Calculated properties

Compound; Space group; System; Functional; Result
RbTl2MoCl8; P2/m; -; r²SCAN+U+rVV10; "mean Rb Bader volume 27.5 Å^3; mean Tl Bader volume 25.1 Å^3; mean Mo Bader volume 13.4 Å^3; mean Cl Bader volume 30.3 Å^3"
Co1 Ni1 Pt4; No. 123; (1,1) superlattice; DFT (LDA); magnetic moment per atom 0.6 μB per atom
Ag8SnGe3; P1; -; SevenNet-l3i5 (machine-learned potential); "polycrystalline shear modulus in the Voigt-Reuss-Hill approximation 6.54 GPa; VRH Young's modulus 19.08 GPa; highest phonon frequency at q = 0 for the cell used in the calculation 128.2 cm-1; Ag2Sn–Ag2Ge mixing energy (C2/m endmembers as reference) 0.450 meV per atom; ν_VRH 0.460; polycrystalline P-wave velocity 3.154 km/s"
interface of CdS1−xTex (x = 0.5) with GaSb on a (110) AlSb substrate; -; -; HSE06 with spin–orbit coupling; "valence band offset of the first layer with respect to the second layer -1.157 eV; calculated band gap E_g of the first layer 1.343 eV; calculated band gap E_g of the second layer 0.441 eV"
Al1 Pt2 Sr2 Zn1; No. 72; -; DFT-r2SCAN; ρ × λ (worst axis) 72.2 ×10⁻¹⁶ Ω m²
C3 Cl7 Mo1 O1 S2; No. 7; -; r²SCAN+U+rVV10 shifted to the HSE06 gap; "long-wavelength refractive index 2.02; clamped-ion dielectric permittivity ε(∞) 4.09; n(589 nm) 2.14; static electronic birefringence 0.364; birefringence at a wavelength of 589 nm 0.486; optical absorption edge at 1 μm⁻¹ (direct transitions only) 2.54 eV"
Cd2 S4 Se4 Si3; No. 81; -; DFT-r2SCAN; magnetic moment per atom 0.0 μB per atom
Ba1 Cr6 S8; No. 148; -; DFT-HSE06; calculated minimum direct band gap 0.74 eV
ordered Mg0.8Cd0.2O; No. 87; -; DFT-HSE06; calculated minimum direct band gap 4.91 eV
I2 O2 Pb3; No. 62; -; r²SCAN+rVV10; formation energy -1.1 eV/atom
Ge1 Pd2 Si1 Y1; No. 129; -; DFT-r2SCAN; "unscreened plasma energy of the conduction electrons 5.18 eV; smallest principal value of unscreened ħω_p 4.19 eV; energy of the lowest plasmon mode 15.26 eV; plasmonic FOM (−Re ε/Im ε) at 633 nm 0.75; total solar absorptance of an opaque surface 37 %; luminous transmittance T_lum for a 10 nm thin film 41 %"
Al2 C4 Ti1 V5; No. 156; -; DFT-PBEsol; bulk modulus 203 GPa
Ga1 Pd1 Y1; No. 187; -; DFT-r2SCAN; "Y 4d electron count per atom (filled states) 1.9; occupied Y 4d band center relative to the Fermi level -2.43 eV; Pd 4d electron count per atom (filled states) 9.3; occupied Pd 4d band center relative to the Fermi level -3.29 eV; Ga 4s electron count per atom (filled states) 1.2; occupied Ga 4s band center relative to the Fermi level -6.49 eV"
O5 Ru1 Si1; No. 1; -; r²SCAN+rVV10; "mass per unit volume 4.24 g/cm3; energy relative to the most stable decomposition products 53 meV per atom; E_coh per atom 5.48 eV/atom"
Cd2 Hg2 Mg1 Te5; No. 119; -; HSE06 with spin–orbit coupling; "undoped electrical conductivity over relaxation time at 600 K 0.0016 ×10¹⁸ per Ω m s; undoped electrical conductivity over relaxation time at 900 K 0.035 ×10¹⁸ per Ω m s"
Ca1 In1 Pd1; No. 62; -; r²SCAN with the coupling to phonons; Sommerfeld constant from r2SCAN with any spin-orbit coupling correction included 4.01 mJ/(mol K²)